DFT results

r2SCAN meta-GGA run on Np3AgTl2O12 [R-3m] finished: ΔHf = -2.13 eV per atom
r2SCAN meta-GGA run on InRhRuHf [F-43m] finished: modulus of elasticity in shear = 103 GPa, Young's modulus E = 265 GPa, negative ratio of transverse to axial strain = 0.28, density ρ = 12.5 g/cm3, bulk modulus = 199 GPa, elastic anisotropy index Aᵁ = 0.03